DFT results

Q: What does r²SCAN+rVV10 give for Be₂GeSiN₄ (No. 82)?
A: The cell volume (16 atoms) is 139.4 Å³.

Task: estimate the r²SCAN result for Ba₂SrMoO₆ (No. 14).
Answer: cell volume (Z = 2) 315.6 Å³

Task: estimate the r²SCAN result for SbNb2AsO10 (Pm).
Answer: cell volume 181.6 Å³ and number of formula units Z 1

Task: estimate the r²SCAN result for WMnO4 (Cmcm) (remark: not the ground state).
Answer: cell volume 339.2 Å³ and number of atoms in the cell 24

Q: What does GGA-PBE give for MnFeCo₆ (No. 123)?
A: The cell volume (Z = 1) is 88.80 Å³.

Q: What does r²SCAN+rVV10 give for Fr4Sb2S5 (P1)?
A: The cell volume is 414.8 Å³ and the number of formula units Z is 1.

Task: estimate the r²SCAN result for ScHfSi₂ (No. 38).
Answer: cell volume 139.0 Å³, number of atoms in the cell 8 and volume per atom 17.37 Å³

Q: What does r²SCAN give for LaIr₃Si₂ (No. 191)?
A: The cell volume (6 atoms) is 100.7 Å³.

Q: What does r²SCAN give for Ca₄Mg (No. 87)?
A: The cell volume (10 atoms) is 386.7 Å³ and the volume per atom is 38.67 Å³.

Task: estimate the r²SCAN result for V₃NbC₃Si (No. 71).
Answer: cell volume 176.6 Å³, number of atoms in the cell 16 and volume per atom 11.04 Å³

Task: estimate the GGA-PBEsol result for Ba3Sb2O8 (R-3m).
Answer: cell volume (hexagonal axes, Z = 3) 670.2 Å³ and volume per atom 17.18 Å³

Q: What does r²SCAN+rVV10 give for TlAg2ICl2 (P21/m)?
A: The cell volume is 334.4 Å³ and the number of formula units Z is 2.

Task: estimate the r²SCAN result for Cd₂TeS (No. 122).
Answer: cell volume 478.7 Å³ and number of formula units Z 4

Task: estimate the PET-OMat-S (machine-learned potential) result for In₃Ga₃Al₂P₈ (No. 156).
Answer: cell volume 366.4 Å³ and number of atoms in the cell 16

Q: What does r²SCAN give for Cd₃SbCl₃ (No. 6)?
A: The cell volume is 236.3 Å³ and the number of formula units Z is 1.

Task: estimate the GGA-PBE result for CaMgNi₃Si (No. 160).
Answer: cell volume (hexagonal axes) 262.8 Å³ and number of atoms in the cell 18

Task: estimate the MACE-MPA-0 (machine-learned potential) result for Ti₄Ta₄W₃ (No. 12).
Answer: cell volume 374.8 Å³ and number of formula units Z 2

Task: estimate the GGA-PBE result for W₅Co₃Pt₂ (No. 123).
Answer: cell volume 141.2 Å³ and number of formula units Z 1

Q: What does WC give for La₂Rh₄NiPtB₂ (No. 139)?
A: The cell volume is 304.1 Å³ and the number of formula units Z is 2.

Task: estimate the GGA-PBEsol result for MgCd2Se3 (P-3m1).
Answer: cell volume 130.3 Å³ and number of formula units Z 1

Task: estimate the r²SCAN result for PuNi3-type ThFe3 (R-3m).
Answer: cell volume (hexagonal axes) 589.3 Å³ and number of formula units Z 9

Q: What does GGA-PBEsol give for RbLi2CuS2 (P-6m2)?
A: The cell volume (Z = 1) is 116.9 Å³ and the volume per atom is 19.48 Å³.

Q: What does GGA-PBEsol give for InGa₂AlO₆ (No. 146)?
A: The cell volume (hexagonal axes, 30 atoms) is 302.2 Å³.

Task: estimate the PET-OMat-S (machine-learned potential) result for BiPd (No. 194).
Answer: cell volume (4 atoms) 93.09 Å³